First-principles data

With DFT-PBEsol, we obtain for Y₄SbP₂Bi (P4/mmm) a cell volume (8 atoms) of 206.4 Å³.
With r²SCAN+rVV10, we obtain for BaPdPtBi₂ (P2₁/m) a cell volume of 260.1 Å³ and a number of formula units Z of 2.
Calculations on BiAl₂O₅ (Pnma) with r²SCAN+rVV10 yield a cell volume of 682.2 Å³, a number of formula units Z of 8 and a volume per atom of 10.66 Å³.
With SevenNet-0 (machine-learned potential), we obtain for IrCu₂Te₆ (P3̄1m) a cell volume of 219.2 Å³ and a number of atoms in the cell of 9.
With optB88-vdW, we obtain for Li₆TePo₂ (Immm) a cell volume (18 atoms) of 443.0 Å³.
Calculations on cubic perovskite AgMgF3 (Pm-3m) with DFT-PBEsol yield a cell volume (5 atoms) of 60.18 Å³ and a volume per atom of 12.04 Å³.
Calculations on Na₂Pd(OH)₆ (P3̄) with r²SCAN+rVV10 yield a cell volume of 129.6 Å³ and a number of formula units Z of 1.
Calculations on SnZn5S6 (P3m1) with DFT-PBE yield a cell volume (Z = 1) of 262.7 Å³ and a volume per atom of 21.89 Å³.
With DFT-r2SCAN, we obtain for La₂Ce₄O₁₁ (C2/m) a cell volume of 1021 Å³, a number of atoms in the cell of 68 and a volume per atom of 15.02 Å³.
With DFT-PBE, we obtain for YScO₃ (Pm3̄m) a cell volume of 64.87 Å³ and a number of atoms in the cell of 5.
With SevenNet-l3i5 (machine-learned potential), we obtain for InAl₅ (C2/m) a cell volume of 222.3 Å³ and a number of formula units Z of 2.
With DFT-r2SCAN, we obtain for Au5Cu2 (C2/c) a cell volume (28 atoms) of 447.5 Å³ and a volume per atom of 15.98 Å³.
Calculations on WMoS₂Te₂ (P6̄m2) with MACE-MPA-0+D3(BJ) (machine-learned potential) yield a cell volume of 124.7 Å³ and a number of atoms in the cell of 6.
With TPSS, we obtain for antifluorite K₂PtCl₆ a cell volume (Z = 4) of 1028 Å³ and a volume per atom of 28.55 Å³.
Calculations on MgRuAs (P-62m) with DFT-PBEsol yield a cell volume of 138.5 Å³, a number of atoms in the cell of 9 and a volume per atom of 15.39 Å³.
With DFT-HSE06, we obtain for MgZnTe₂ (I4̄2d) a cell volume of 501.6 Å³ and a number of formula units Z of 4.